DFT results

HSE06 hybrid DFT predicts that CuAl2-type In₂Ag (uniaxial strain ∥ [110]: +0.5%) has a calculated bandgap of 0.0 eV. Experiment gives unstrained In2Ag (C16, I4/mcm) a band gap of 0 eV (a metal, no gap). PBE0 predicts that RuF2I2 [Cmmm] has a calculated bandgap of 1.9 eV.